First-principles data

Q: What does r²SCAN+U+rVV10 give for Fe(SO4)2 [C2/m]?
A: The energy above hull is 86 meV/atom, the states at Fermi level is 0.15 per eV per atom, the unenhanced Sommerfeld coefficient is 3.8 mJ/(mol K²) and the density is 3.13 g/cm³.

Task: estimate the r²SCAN result for TaRhGe [#216].
Answer: vibrational entropy (50 K) 6.3 J/(mol K), vibrational entropy (100 K) 27.0 J/(mol K), vibrational entropy (200 K) 65.7 J/(mol K), vibrational entropy (298 K) 92.7 J/(mol K), vibrational entropy (600 K) 143.1 J/(mol K) and vibrational entropy (1000 K) 180.9 J/(mol K)

Q: What does r²SCAN give for ErTc2 [P63/mmc]?
A: The energy above hull is 0.0 meV/atom, the states at Fermi level is 1.12 per eV per atom, the unenhanced Sommerfeld coefficient is 7.89 mJ/(mol K²) and the density is 11.21 g/cm³.

Task: estimate the GGA-PBEsol result for cubic BaF2 (started as C2/m).
Answer: lowest optical phonon at the zone centre (negative if imaginary) 181.9 cm⁻¹, mean linear thermal expansion coefficient at 300 K 18.18 10⁻⁶/K, mean Grüneisen parameter at 300 K 1.701, heat capacity at constant pressure at 300 K 71.67 J/(mol K) and entropy at 298.15 K 95.49 J/(mol K)
In experiments on it, the Grüneisen parameter is 1.61 (from thermal expansion, bulk modulus and specific heat, thermoelastic data), the heat capacity is 72.2 J/(mol K) (298 K) and the standard entropy is 23.03 cal/(mol K) (298 K).

Q: What does PET-MAD, harmonic, at constant volume, on a structure that the potential relaxed and DFT didn't give for Sc2GaN3 [#44]?
A: The harmonic heat capacity at 298 K by a learned potential is 111.0 J/(mol K).

Task: estimate the r²SCAN result for Pb4Zr3TiO12 [P1].
Answer: isochoric heat capacity (50 K) 110 J/(mol K), isochoric heat capacity (100 K) 218 J/(mol K), isochoric heat capacity (200 K) 352 J/(mol K), isochoric heat capacity (298 K) 414 J/(mol K), isochoric heat capacity (600 K) 474 J/(mol K) and isochoric heat capacity (1000 K) 490 J/(mol K)

Task: estimate the r²SCAN result for D1a WNi4.
Answer: vibrational entropy (50 K) 7.0 J/(mol K), vibrational entropy (100 K) 36.5 J/(mol K), vibrational entropy (200 K) 97.5 J/(mol K), vibrational entropy (298 K) 141.5 J/(mol K), vibrational entropy (600 K) 225.0 J/(mol K) and vibrational entropy (1000 K) 288.0 J/(mol K)

Task: estimate the r²SCAN+rVV10 result for CrS2 [#160].
Answer: isochoric heat capacity (50 K) 6.9 J/(mol K), isochoric heat capacity (100 K) 25.2 J/(mol K), isochoric heat capacity (200 K) 52.5 J/(mol K), isochoric heat capacity (298 K) 63.0 J/(mol K), isochoric heat capacity (600 K) 71.7 J/(mol K) and isochoric heat capacity (1000 K) 73.8 J/(mol K)

Task: estimate the r²SCAN+rVV10 result for NaLi2PuBi2 [#164].
Answer: energy above hull 0.0 meV/atom, cohesive energy 2.86 eV/atom, states at Fermi level 0.11 per eV per atom, unenhanced Sommerfeld coefficient 1.50 mJ/(mol K²), density 7.82 g/cm³ and formation energy with spin-orbit coupling -0.639 eV/atom

Q: What does PBEsol+DMFT give for Ir4Rh5Ni [#123]?
A: The electronic heat capacity coefficient γ is 36.92 mJ/(mol K²).

Q: What does PBEsol+DMFT give for Mo3S2Te4 [#156]?
A: The electronic heat capacity coefficient γ is 7.686 mJ/(mol K²).

Task: estimate the r²SCAN result for ZnTeO4 [#15].
Answer: isochoric heat capacity (50 K) 19.2 J/(mol K), isochoric heat capacity (100 K) 45.6 J/(mol K), isochoric heat capacity (200 K) 86.4 J/(mol K), isochoric heat capacity (298 K) 110.4 J/(mol K), isochoric heat capacity (600 K) 136.8 J/(mol K) and isochoric heat capacity (1000 K) 144.6 J/(mol K)

Q: What does r²SCAN give for Ti5Zn [#65]?
A: The energy above hull is 23 meV/atom, the cohesive energy is 4.22 eV/atom, the states at Fermi level is 0.62 per eV per atom, the unenhanced Sommerfeld coefficient is 8.70 mJ/(mol K²) and the density is 5.04 g/cm³.

Q: What does r²SCAN give for MnPd6In5 [#65]?
A: The energy above hull is 5 meV/atom, the cohesive energy is 3.88 eV/atom, the states at Fermi level is 0.32 per eV per atom, the unenhanced Sommerfeld coefficient is 9.1 mJ/(mol K²) and the density is 10.29 g/cm³.

Task: estimate the r²SCAN result for LaO2 [#2].
Answer: vibrational entropy (50 K) 6.9 J/(mol K), vibrational entropy (100 K) 22.8 J/(mol K), vibrational entropy (200 K) 53.7 J/(mol K), vibrational entropy (298 K) 77.4 J/(mol K), vibrational entropy (600 K) 124.8 J/(mol K) and vibrational entropy (1000 K) 162.0 J/(mol K)

Q: What does r²SCAN give for LiLa2Ni4Si3 [P-4m2]?
A: The energy above hull is 18 meV/atom, the cohesive energy is 4.85 eV/atom, the states at Fermi level is 0.71 per eV per atom, the unenhanced Sommerfeld coefficient is 16.8 mJ/(mol K²) and the density is 6.21 g/cm³.